DFT results

trigonal CoAuCu in P3m1, trigonal (biaxial ε_∥ = +2%, (11-20) plane) was studied in r2SCAN, where its out-of-plane strain ε_⊥ for the (11-20) orientation equals -1.662 %.